| Formula | Symmetry | Theory | Result |
|---|---|---|---|
| Na7Co2O6 | C2/c | LDA | volume of the conventional unit cell (Z = 4) 793.8 Å³ |
| HfTiP | P-62m | PBEsol | unit cell volume 140.6 Å³; number of formula units Z 3 |
| ZrGeO4 (zirconium germanate) | P-4m2 | rev-vdW-DF2 | cell volume 64.68 Å³; number of atoms in the cell 6; volume per atom 10.78 Å³ |
| KGaSnS4 | I-4 | r2SCAN | unit cell volume (14 atoms) 397.5 Å³ |